Computed values

## hexagonal CaSi4Y (space group P6/mmm, No. 191)
DFT-r2SCAN results
cell volume: 118.0 Å³
number of formula units Z: 1

## Re2RuOs2 (space group Ama2)
DFT-PBEsol results
unit cell volume (20 atoms): 280.2 Å³
volume per atom: 14.01 Å³